Simulation summary

According to BLYP, BaTa2Se6 (P-31m) has a conventional cell volume (Z = 1) of 295.2 Å³.
At the DFT-r2SCAN level, Ba6Mg19Al4 (#216) shows a unit cell volume of 3398 Å³ and a number of formula units Z of 4.
At the r²SCAN+rVV10 level, BiTa6O10(AsO4)5 (#1) shows a unit-cell volume (42 atoms) of 514.9 Å³.
At the r²SCAN+D4 level, AuGeSe (Pbcn) shows a unit cell volume (24 atoms) of 557.0 Å³.
At the PET-OMat-S (machine-learned potential) level, SnZn3Se4 (#123) shows a cell volume V (Z = 1) of 172.7 Å³.
At the PET-OMat-S (machine-learned potential) level, Mg3CdSe2Te2 (#47) shows a unit cell volume (8 atoms) of 196.6 Å³ and a volume per atom of 24.58 Å³.
According to r²SCAN+rVV10, Ga2TaSe5 (#194) has a unit cell volume (Z = 2) of 355.4 Å³ and a volume per atom of 22.21 Å³.
According to mBEEF, Ta2HfB6 (P6/mmm) has a cell volume V (9 atoms) of 82.49 Å³.
At the DFT-r2SCAN level, Ho4MnS7 (#8) shows a unit-cell volume of 518.9 Å³ and a number of formula units Z of 2.
According to r²SCAN+rVV10, C22H12F8N6NiO2 (#2) has a conventional cell volume of 492.7 Å³ and a number of formula units Z of 1.
At the DFT-HSE06 level, Ti6PtAl (Pm-3) shows a unit cell volume (Z = 1) of 129.5 Å³.
According to r²SCAN+rVV10, AgSn2Se3 (#164) has a cell volume V (6 atoms) of 144.2 Å³ and a volume per atom of 24.04 Å³.
According to PET-MAD-S 1.6 (machine-learned potential), Na2In3BrCl4 (C2/m) has a cell volume of 568.8 Å³ and a number of formula units Z of 2.
According to DFT-r2SCAN, KHCl2 (I4/mcm) has a unit cell volume of 375.2 Å³ and a number of atoms in the cell of 16.
According to PET-OMAD-S+D3(BJ) (machine-learned potential), Ag4Br3Cl (#221) has a unit cell volume (8 atoms) of 170.1 Å³.
According to rVV10, C4H9PO4Se (Pc) has a unit cell volume (Z = 2) of 425.7 Å³.